| Crystal | Symmetry | Functional | Energy above the convex hull [meV/atom] | Cohesive energy per atom [eV/atom] | DOS(E_F) [per eV per atom] | Bare Sommerfeld coefficient [mJ/(mol K²)] | ρ_calc [g/cm^3] |
|---|---|---|---|---|---|---|---|
| MnCoAs₆ | C2/m, No. 12 | r2SCAN | 48 | 3.35 | 0.33 | 6.16 | 6.36 |